DFT results

r²SCAN predicts that tetragonal Y2Au3GaAl4 (P-4m2, no. 115) has an elastic constant C11 of 166 GPa, an elastic constant C12 of 57.7 GPa, an elastic constant C13 of 91.5 GPa, an elastic constant C33 of 152 GPa, an elastic constant C44 of 38.6 GPa and an elastic constant C66 of 40.5 GPa. r²SCAN gives orthorhombic Nb2VSn (Ama2, no. 40) an elastic constant C11 of 251 GPa, an elastic constant C12 of 102 GPa, an elastic constant C13 of 109 GPa, an elastic constant C22 of 228 GPa, an elastic constant C23 of 128 GPa and an elastic constant C33 of 228 GPa. r²SCAN predicts that rhombohedral Pd2CuSn4 (R-3m, no. 166) has an elastic constant C11 of 124 GPa, an elastic constant C12 of 79.0 GPa, an elastic constant C13 of 71.2 GPa, an elastic constant C33 of 146 GPa, an elastic constant C44 of 39.6 GPa and an elastic constant C14 of 3.3 GPa. r²SCAN+rVV10 predicts that monoclinic Rb3LaBi2S6 (C2/m, no. 12) has an elastic constant C44 of 27.5 GPa, an elastic constant C55 of 27.4 GPa, an elastic constant C66 of 27.9 GPa, an elastic constant C15 of -12.4 GPa, an elastic constant C25 of 12.2 GPa and an elastic constant C35 of 0.0 GPa. r²SCAN+rVV10 predicts that orthorhombic CuSbSe3 (Cmc2_1, no. 36) (remark: elastically unstable) has an elastic constant C44 of -4.5 GPa, an elastic constant C55 of 26.1 GPa and an elastic constant C66 of 8.6 GPa. r²SCAN gives monoclinic Y8C5 (C2/m, no. 12) an elastic constant C44 of 44.9 GPa, an elastic constant C55 of 20.7 GPa, an elastic constant C66 of 18.7 GPa, an elastic constant C15 of 0.1 GPa, an elastic constant C25 of -1.7 GPa and an elastic constant C35 of 5.7 GPa. r²SCAN predicts that monoclinic La8CoRh2 (C2/m, no. 12) has an elastic constant C44 of 13.2 GPa, an elastic constant C55 of 15.4 GPa, an elastic constant C66 of 10.6 GPa, an elastic constant C15 of -6.8 GPa, an elastic constant C25 of -4.8 GPa and an elastic constant C35 of 0.4 GPa. r²SCAN+rVV10 gives monoclinic Pt3RhTe8 (C2/m, no. 12) an elastic constant C44 of 55.0 GPa, an elastic constant C55 of 31.4 GPa, an elastic constant C66 of 31.1 GPa, an elastic constant C15 of 0.1 GPa, an elastic constant C25 of -16.9 GPa and an elastic constant C35 of 16.5 GPa.